Computed values

Within PET-OMAD-S (machine-learned potential), ordered Sc0.5Ga0.5N (P3m1) is found to have a cell volume of 51.07 Å³ and a number of atoms in the cell of 4. PbCd(BO3)2 (R-3) was studied in HSE06+D3, where its cell volume (hexagonal axes) equals 332.1 Å³, its number of atoms in the cell equals 30 and its volume per atom equals 11.07 Å³. PtCu2Al (Pmm2) was studied in DFT-PBEsol, where its unit cell volume equals 51.66 Å³ and its number of formula units Z equals 1. Within DFT-r2SCAN, Ir3Na2O8 (C2/m) is found to have a conventional cell volume of 341.4 Å³ and a number of atoms in the cell of 26. Within PET-OMat-S (machine-learned potential), Cs2Pb2Br3I3 (Pmmm) is found to have a unit cell volume of 479.2 Å³, a number of formula units Z of 1 and a volume per atom of 47.92 Å³. Within PET-MAD-S 1.6 (machine-learned potential), Hf4CN3 (P-3m1) is found to have a cell volume V of 94.32 Å³ and a number of atoms in the cell of 8. Within SevenNet-l3i5 (machine-learned potential), ordered K0.5Li0.5HO (Pm) is found to have a cell volume V of 80.04 Å³, a number of atoms in the cell of 6 and a volume per atom of 13.34 Å³. In6IrSi2O8 (Fm-3m) was studied in SevenNet-0 (machine-learned potential), where its unit cell volume equals 1064 Å³ and its number of atoms in the cell equals 68. Within PET-OMAD-S (machine-learned potential), YNi2B2C (I4/mmm) is found to have a conventional cell volume of 126.7 Å³ and a number of atoms in the cell of 12. Within DFT-PBEsol, TiNi4Zn2Ge (P4/mmm) is found to have a unit cell volume (Z = 1) of 95.75 Å³. Within DFT-r2SCAN, GaIn2Sb3 (P3m1) is found to have a unit cell volume (6 atoms) of 199.0 Å³. AlWSi (P3212) was studied in DFT (LDA), where its unit-cell volume equals 124.5 Å³ and its number of atoms in the cell equals 9. ordered GeS0.25Te0.75 (Pm) was studied in DFT (LDA), where its unit-cell volume (8 atoms) equals 196.7 Å³. Within DFT (LDA), AlIn2P2As (I-4m2) is found to have a unit-cell volume of 285.1 Å³ and a number of atoms in the cell of 12. Within PET-OMat-S (machine-learned potential), W2SO9 (Cmmm) is found to have a conventional cell volume of 327.6 Å³ and a number of atoms in the cell of 24. Ca2PtO4 (Cmmm) was studied in DFT-HSE06, where its unit-cell volume equals 202.3 Å³ and its number of formula units Z equals 2. Within DFT-r2SCAN, GaInMgTe4 (I-4) is found to have a unit cell volume of 477.9 Å³, a number of formula units Z of 2 and a volume per atom of 34.13 Å³. monoclinic Cr3Se4 was studied in DFT-PBE, where its cell volume (14 atoms) equals 280.1 Å³. Zr5C4N (Immm) was studied in PET-OMat-S (machine-learned potential), where its cell volume equals 257.7 Å³ and its number of formula units Z equals 2. Within DFT-PBEsol, LiCa5 (P-1) is found to have a volume of the conventional unit cell (6 atoms) of 224.8 Å³. Within SevenNet-l3i5 (machine-learned potential), gadolinium monoantimonide (GdSb) (I4/mmm) is found to have a unit-cell volume (Z = 2) of 123.3 Å³. Ti7O12 (P-6) was studied in DFT-PBE, where its conventional cell volume (19 atoms) equals 166.2 Å³. Cu6Zn2N (Fm-3m) was studied in rev-vdW-DF2, where its unit cell volume equals 429.1 Å³ and its number of atoms in the cell equals 36. Within BEEF-vdW, GaBN2 (P-4m2) is found to have a cell volume (4 atoms) of 34.49 Å³.